Simulation summary

## LaPS [Pnma], at 300 K
r²SCAN results
heat-carrier mean free path (median): 37 nm
median velocity of the phonons responsible for heat conduction: 2.6 km/s
τ_median of heat-conducting phonons: 14 ps